DFT results

Formula & Space group & Method & Remark & Result \\
\hline
SnV6La12 & R-3 & r2SCAN & - & total spin moment 0.00 μB/formula unit \\
Na3AcI6 & C2 & r2SCAN+rVV10 & - & net moment per formula unit 0.00 μB \\
Na2AgInF6 & R3 & HSE06 & - & net moment per formula unit 0.00 μB \\
AcVO4 & P21/c & r2SCAN+U & - & net magnetic moment per f.u. 0.00 Bohr magnetons \\
Ca8Ga8O19 & Cm & r2SCAN & - & magnetic moment per formula unit 0.00 μB \\
Al3Mn2Cu & P4/mmm & PBEsol & other calculations of this phase find no net moment & net moment 4.21 μB/formula unit \\
manganese selenophosphate & R-3 & vdW-DF2 & in its own antiferromagnetic order & total magnetic moment per formula unit 0.00 μB \\
ZnGeSbAs & Cc & r2SCAN+rVV10 & - & magnetic moment 0.00 μB per formula unit \\
Ni2Th4C5 & Pmmm & r2SCAN & - & total magnetic moment 0.00 μB per formula unit \\
ThHf3O8 & P-42m & r2SCAN & - & magnetic moment per formula unit 0.00 μB \\
Bi2Si2O7 & P-1 & r2SCAN & - & magnetic moment 0.00 μB per formula unit \\
Ag2CuNa2KAs2 & C2/m & r2SCAN & - & total spin moment 0.00 μB per formula unit \\